Within DFT-r2SCAN, U2Mn [P6/mmm] (remark: doubtful) is found to have a net spin moment of 0.63 μB per atom.
Within DFT-r2SCAN, AgGaSeS [Cc] is found to have a ρ_calc of 5.19 g/cc, a formation energy ΔE_cp relative to the most competing phases of 3 meV atom⁻¹ and an E_coh of 3.38 eV atom⁻¹.
Within r2SCAN + SOC, electrons in tetragonal LaOCl [P4/nmm] is found to have a Seebeck coefficient α for a doping density of 1e+18/cm³ at 600 K of -559 μV K⁻¹, a Seebeck coefficient α for a doping density of 1e+19/cm³ at 600 K of -362 μV K⁻¹, a Seebeck coefficient α for a doping density of 1e+20/cm³ at 600 K of -176 μV K⁻¹ and a Seebeck coefficient α for a doping density of 1e+21/cm³ at 600 K of -48 μV K⁻¹.
orthorhombic SrMnOS [Pnma] was studied in DFT-r2SCAN, where its electron effective mass m* equals 0.51 m0.
Within r2SCAN+rVV10, monoclinic RbCuPuTeSe2 [P21/m] is found to have an average volume per atom of 30.2 A^3/atom.
Within r2SCAN+rVV10, C12H7CuF5N [P-1] is found to have a computed band gap of 2.16 eV.
tetragonal CoRhAl2 [P4/mmm] was studied in DFT-r2SCAN, where its EFG tensor eigenvalue V_zz for Co equals 0.22 ×10²¹ V/m², its Co-site field-gradient asymmetry parameter equals 0.00, its size of the Co NMR quadrupolar coupling C_Q equals 2.28 MHz, its highest Co NQR frequency equals 0.488 MHz, its EFG tensor eigenvalue V_zz for Rh equals -1.42 ×10²¹ V/m² and its Rh-site field-gradient asymmetry parameter equals 0.00.
tetragonal TiPtGe [P4/nmm] (biaxial ε_∥ = +1.5%, (001) plane) was studied in DFT-r2SCAN, where its strain along the (001) plane normal equals -1.466 %.
Within SevenNet-0 (machine-learned potential), monoclinic Ge4SSeTe2 [C2/m] (remark: without LO-TO splitting) is found to have a highest-frequency Γ mode without LO–TO splitting of 163 cm⁻¹.
Ni5Pb [R32] was studied in DFT-PBEsol, where its lowest Γ-point phonon frequency excluding acoustic modes (imaginary reported as negative) equals 87.66 cm⁻¹.
AuGe2Te2 [C2/c] was studied in r2SCAN+rVV10, where its optical dielectric constant (real part, 633 nm) equals 8.5 and its Im(ε) at 633 nm equals 21.
Within DFT-r2SCAN, orthorhombic YTiCo11 [Imm2] is found to have a magnetic moment on the yttrium atom of -0.24 μ_B and a magnetic moment on the titanium atom of -0.58 μ_B.
Within vdW-DF, rhombohedral VSb3S8 [R-3m] is found to have a density of states within about 0.4 eV of the Fermi energy of 0.320 states/eV per atom, a spin polarization near the Fermi level of 13.50 % and a largest atomic spin magnetic moment of 1.483 μ_B.
rhombohedral LaPdAgIn [R3m] was studied in DFT-r2SCAN, where its size of the Pd NMR quadrupolar coupling C_Q equals 227 MHz, its highest Pd NQR frequency equals 68.0 MHz, its EFG tensor eigenvalue V_zz for Ag equals 4.29 ×10²¹ V/m², its Ag-site field-gradient asymmetry parameter equals 0.00, its EFG tensor eigenvalue V_zz for In equals 13.1 ×10²¹ V/m² and its In-site field-gradient asymmetry parameter equals 0.00.
Within DFT-r2SCAN, CsReO2Cl4 [P21/c] is found to have a stiffness matrix element C46 of -0.4 GPa.
orthorhombic VRh2Ir [Amm2] was studied in DFT-r2SCAN, where its density of states at the Fermi level equals 0.49 per eV per atom.
triclinic Co3O2F4 [P-1] was studied in r2SCAN+U shifted to the HSE06 gap, where its computed onset energy in excess of the band gap E_g equals 0.03 eV, its direct absorption edge (α = 10 μm⁻¹) equals 2.68 eV and its η_max of an ideal 0.5 μm thick solar cell (direct transitions only) equals 20.7 %.
Within PBE0, a nearest-neighbor C_B–Mg_B pair in c-BN is found to have a (1+/0) CTL above the VBM of 0.46 eV and a (0/2−) CTL above the VBM of 5.90 eV.
The 121Sb Mössbauer spectrum of orthorhombic Au5Sb [Cmmm] was studied in DFT-r2SCAN, where its δ_IS (Sb, rel. to InSb) equals -3.70 mm/s, its nuclear quadrupole coupling constant of antimony equals -2.26 mm/s, its EFG tensor eigenvalue V_zz for Sb equals 5.16 ×10²¹ V/m² and its Sb-site field-gradient asymmetry parameter equals 0.02.
Within DFT-HSE06, Mg2SeTe [Cm] (Cm order) is found to have a computed band gap of 2.85 eV.
Within HSE03+SOC, Sc2ZrN2 [R-3m] is found to have a density of states within about 0.2 eV of the Fermi energy of 0.420 states/eV per atom.
trigonal LaYCu2O4 [P-3m1] was studied in DFT-r2SCAN (remark: has imaginary modes), where its frequency of the most unstable phonon mode equals -32 cm⁻¹ and its largest phonon frequency in the Brillouin zone equals 720 cm⁻¹.
Within r2SCAN+rVV10, monoclinic BaSrCa2Te4 [P2/m] is found to have a formation enthalpy of -1.98 eV atom⁻¹.
Within r2SCAN+rVV10, monoclinic Rb2Hg2PdBr8 [C2/m] is found to have a formation enthalpy of -0.99 eV atom⁻¹.